Computed values

## intermetallic Ba$_{2}$AgZn$_{3}$Sn$_{4}$ [#115]
r²SCAN results
formation energy from the elements: -0.45 eV atom⁻¹

## intermetallic Pt$_{2}$MnIn [#59]
r²SCAN results
magnitude of m$_{s}$(Mn) with SOC: 4.13 Bohr magnetons

## calcium hafnium titanium oxide (CaHfTi$_{2}$O$_{7}$) [#2]
r²SCAN results
⟨q$_{Bader}$⟩(Ca): 1.61 e
⟨q$_{Bader}$⟩(Hf): 2.73 e
⟨q$_{Bader}$⟩(Ti): 2.35 e
⟨q$_{Bader}$⟩(O): -1.29 e

## crystalline W3Cd on amorphous Al2O3
r2SCAN with HSE06 band edges results
remark: a learned potential made the glass; doubtful
Schottky barrier height for holes: 4.009 eV

## CuZnSi$_{4}$O$_{10}$ [#130]
r²SCAN results
formation energy from the elements: -2.50 eV atom⁻¹

## Ac2PaN4 [Pbam]
r²SCAN results
magnitude of m$_{s}$(N) with SOC: 0.10 Bohr magnetons
net μ$_{spin}$ (SOC): 0.51 μB per formula unit

## CaIn2CdCl6 [R3]
mTASK results
theoretical smallest valence-to-conduction band gap at the same k-point: 5.252 eV

## Cs$_{2}$Cd$_{2}$AsBi [#99]
GGA-PBEsol results
remark: without LO-TO splitting
maximum zone-center phonon frequency (no LO-TO splitting): 149 cm-1

## zirconium tantalum sulfide (ZrTaS$_{4}$) [#8]
r2SCAN+D3(BJ) results
minimum optical phonon frequency ω$_{min}$ at the Γ point (imaginary modes negative): 70.56 cm-1

## MgRuGe4 [I4/mcm]
r²SCAN results
imaginary part of the interband dielectric function at 0.5 eV: 14
imaginary part of the interband dielectric function at 0.75 eV: 18
imaginary part of the interband dielectric function at 1 eV: 19
imaginary part of the interband dielectric function at 1.25 eV: 27
imaginary part of the interband dielectric function at 1.5 eV: 27
imaginary part of the interband dielectric function at 2 eV: 25

## tetragonal HfSiS(001)/tetragonal BaS$_{3}$(001) stack
r2SCAN+rVV10 results
shortest film–substrate distance: 3.30 angstrom
interfacial dipole shift: 0.07 eV

## C$_{7}$H$_{3}$NO$_{4}$Zn [#33]
r2SCAN+rVV10 shifted to the HSE06 gap results
n$_{∞}$: 1.74
optical dielectric constant: 3.04
refractive index at 589 nm: 1.78
optical anisotropy Δn in the long-wavelength limit: 0.202
birefringence Δn at 589 nm: 0.226
Abbe number V$_{d}$: 29

## intermetallic Sr$_{2}$InBi$_{5}$ [#139]
r2SCAN+rVV10 results
shortest Bi–Bi bond length: 3.51 angstrom
shortest In–Bi bond length: 3.51 angstrom
shortest Sr–Bi bond length: 3.51 angstrom

## intermetallic Au$_{6}$Cd [#148], lattice fixed to that of Au$_{6}$Ga
HISS results
theoretical energy band gap: 0.00 eV

## intermetallic LaPtAu [#51]
r2SCAN+rVV10 results
formation energy from the elements: -0.99 eV atom⁻¹

## Hf(TeO$_{3}$)$_{2}$ [#4]
r2SCAN+rVV10 results
net magnetization: 0.00 μB per atom

## rubidium mercury beryllium fluoride (RbHgBeF$_{6}$) [#5]
r²SCAN results
electron effective mass along a: 11 m0
m$_{e}$* (⊥ ab): 32 m0

## intermetallic Hf$_{2}$WGa$_{3}$ [#166], lattice fixed to that of Hf$_{2}$WAl$_{3}$
r²SCAN results
density of states within about 0.2 eV of the Fermi energy: 0.469 states/eV per atom

## lanthanum plutonium sulfide (La$_{3}$PuS$_{4}$) [#12]
r²SCAN results
magnitude of m$_{s}$(Pu) with SOC: 4.84 Bohr magnetons

## strontium rhodium boride (SrRh$_{12}$B$_{6}$) [#166]
r²SCAN results
unscreened Drude plasma energy: 3.21 eV
lowest principal unscreened plasma frequency: 3.01 eV
ħω of the lowest plasmon: 20.23 eV
localized surface plasmon resonance quality factor −ε$_{1}$/ε$_{2}$ at 633 nm: 0.23
solar absorptance α$_{s}$ (opaque): 37 %
VLT (10 nm film): 21 %

## BaSn2O2(OH)2 [P21/m], (10-1) surface, ending in H (out of OH) over O (out of OH) and H, from the bulk band edges
r2SCAN+rVV10 results
surface ionization energy: 4.25 eV

## iron diboride, (10$\bar{1}$0) slab, approximately 10 Å thick, with Co on the outermost Fe sites
r²SCAN results
work function: 4.73 eV

## magnesium zinc tin oxide (Mg$_{30}$ZnSnO$_{32}$) [#123], 119Sn Mössbauer spectrum
r²SCAN results
δ(Sn) relative to CaSnO$_{3}$ or SnO$_{2}$: 4.20 mm/s
Sn Mössbauer ΔE$_{Q}$: -0.09 mm/s
electric field gradient V$_{zz}$ at Sn: 1.04 ×10²¹ V/m²
(V$_{xx}$ − V$_{yy}$)/V$_{zz}$ at the Sn site: 0.00

## NaAlPo$_{2}$(101) slab [#140], thickness t = 8.0 Å
HSE results
theoretical energy band gap: 1.89 eV

## GaAlSb2 [P-4m2]
r2SCAN+rVV10 and r2SCAN results
conduction-band Fröhlich electron–phonon coupling constant: 0.056
electron-polaron binding energy E$_{b}$: 1.8 meV
polaronic electron mass: 0.13 m0
hole Fröhlich coupling constant: 0.090
binding energy of the hole polaron: 2.9 meV
polaron-renormalised hole mass: 0.33 m0

## Ca3MnN3 [Cmcm]
r²SCAN results
constant-volume specific heat capacity at 298 K: 0.646 J g⁻¹ K⁻¹

## intermetallic In$_{7}$Ga$_{3}$Sn$_{2}$ [#10]
r²SCAN results
unscreened Drude plasma energy: 5.42 eV
lowest principal unscreened plasma frequency: 4.66 eV
ħω of the lowest plasmon: 11.87 eV
localized surface plasmon resonance quality factor −ε$_{1}$/ε$_{2}$ at 633 nm: 1.0
solar absorptance α$_{s}$ (opaque): 19 %
VLT (10 nm film): 13 %

## C$_{12}$H$_{2}$F$_{8}$N$_{2}$S$_{4}$ [#14]
r2SCAN+rVV10 results
ΔE$_{hull}$: 314 meV/atom
cohesive energy: 4.99 eV atom⁻¹
mass density: 2.13 g/cm^3

## tetragonal tungsten bronze Ba$_{3}$TiNb$_{4}$O$_{15}$
r²SCAN results
electric field gradient V$_{zz}$ at Ti: -1.10 ×10²¹ V/m²
(V$_{xx}$ − V$_{yy}$)/V$_{zz}$ at the Ti site: 1
magnitude of the Ti quadrupole coupling constant: 6.57 MHz
highest Ti NQR frequency: 1.26 MHz
electric field gradient V$_{zz}$ at Nb: -4.64 ×10²¹ V/m²
(V$_{xx}$ − V$_{yy}$)/V$_{zz}$ at the Nb site: 0.54

## barium cobalt gallium nitride (BaCoGaN$_{2}$) [#2]
r²SCAN results
maximum local magnetic moment: 1.69 Bohr magnetons
saturation magnetisation μ_0M_s: 0.00 T
absolute value of the spin polarization at E$_{F}$: 0.00 %
energy gain of the FM state over the most stable alternative spin configuration: -100 meV per magnetic atom

## Ti$_{2}$GaC MAX phase [#194], Au at infinite dilution
r²SCAN results
remark: it replaces Ga
solution enthalpy at the solid solubility limit: 0.44 eV
volume change of the host lattice: 0.6 Å³ per solute atom

## h-BN [P63/mmc], B on N's site next to interstitial H
HSE results
total magnetization for charge state q = +1: 0 Bohr magnetons
total magnetization for charge state q = 0: 1 Bohr magnetons
total magnetization for charge state q = -1: 0 Bohr magnetons